DFT results

| crystal | symmetry | method | result |
|---|---|---|---|
| Ga1 Sb1 Ti6 | Pm-3, cubic | DFT (r2SCAN) | unit cell volume (Z = 1) 135.3 Å³ |
| hexagonal close-packed nickel | - | PET-OMat-S (machine-learned potential) | volume of the unit cell 21.63 Å³; number of atoms in the cell 2 |